At the the Bethe-Salpeter equation (on r2SCAN's bands) level, cubic double perovskite Sr2AlSbO6 shows an Eb^BSE (lowest singlet exciton) of 0.325 eV, a splitting between the lowest singlet and the first non-dark singlet of 325 meV and a singlet–triplet energy gap ΔEST of 62.0 meV.

At the the Bethe-Salpeter equation (on r2SCAN's bands) level, α-SrSiO3 (gap: HSE06) shows an Eb^BSE (lowest singlet exciton) of 0.892 eV, a splitting between the lowest singlet and the lowest bright exciton of 21 meV, a splitting between the lowest singlet and the first non-dark singlet of 21 meV, a total oscillator strength of the first bright excitonic transition of 0.26 per nm³ and an oscillator strength of the first bright exciton along its strongest polarization direction of 0.8 per nm³.